- RaY2Si2O7F2 (P-1, triclinic): DFT (r2SCAN) calculated least direct gap with spin-orbit coupling 5.64 eV
- RaPtTeO6 (P312, trigonal): DFT (r2SCAN) calculated least direct gap with spin-orbit coupling 2.43 eV
- AgSc5Te8 (F-43m, cubic): r2SCAN+rVV10 calculated least direct gap with spin-orbit coupling 0.77 eV
- BaAgTaS4 (P2_1/m, monoclinic): r2SCAN+rVV10 calculated least direct gap with spin-orbit coupling 2.48 eV
- Ba6BiP2I3 (C2/m, monoclinic): r2SCAN+rVV10 calculated least direct gap with spin-orbit coupling 0.61 eV
- Ag2CdSiTeS3 (Cm): DFT (r2SCAN) calculated least direct gap with spin-orbit coupling 1.14 eV
- ordered Hf0.5Ti0.5S3 (Pm, monoclinic): r2SCAN+rVV10 calculated least direct gap with spin-orbit coupling 0.87 eV
- Rb2HgPdI6 (I4/mmm, tetragonal): r2SCAN+rVV10 calculated least direct gap with spin-orbit coupling 0.95 eV
- MgTe2 (Pnnm, orthorhombic): r2SCAN+rVV10 calculated least direct gap with spin-orbit coupling 1.00 eV
- C6H3I3 (P2_12_12_1, orthorhombic): r2SCAN+rVV10 calculated least direct gap with spin-orbit coupling 3.02 eV
- RbLiBeI4 (P2_1/m, monoclinic): r2SCAN+rVV10 calculated least direct gap with spin-orbit coupling 4.07 eV
- Na3Sr2SbO6 (C2/m, monoclinic): DFT (r2SCAN) calculated least direct gap with spin-orbit coupling 3.03 eV
- C5H8NO4Tl (P2_1, monoclinic): r2SCAN+rVV10 calculated least direct gap with spin-orbit coupling 3.90 eV
- BiInCl6 (C2, monoclinic): r2SCAN+rVV10 calculated least direct gap with spin-orbit coupling 3.24 eV
- NaInPo2 (I4/mcm, tetragonal): r2SCAN+rVV10 calculated least direct gap with spin-orbit coupling 0.44 eV
- Rb2GeTe3O12 (R-3m): DFT (r2SCAN) calculated least direct gap with spin-orbit coupling 1.79 eV